| compound | symmetry | case | functional | result |
|---|---|---|---|---|
| TeO₂(100) (P4₁2₁2) covered by RbF(100) (Fm3̄m) | - | - | r²SCAN+rVV10 | W_sep 0.356 J/m^2; shortest interfacial contact distance 2.21 Å; interface dipole -0.409 eV |
| LaZn4Ga2 | Cmmm | at 5 GPa | r²SCAN+SOC | mean density of states in a window of roughly ±0.2 eV centred on EF 0.284 states/eV per atom |